Computed values

Crystal  Space group  Functional  Misfit strain for the best symmetry-preserving match to ZnO(0001) [%]  Minimum matching area on ZnO(0001) within 2% lattice mismatch [Å²]  Misfit strain ε on the ZnO(0001) substrate (optimal simple match with symmetry preserved) [%]  Epitaxial strain on ZnO(0001) (best simple match) [%]
ZrN (zirconium nitride)  P6_3/mmc  DFT-r2SCAN  0.60  9.00  0.60  0.60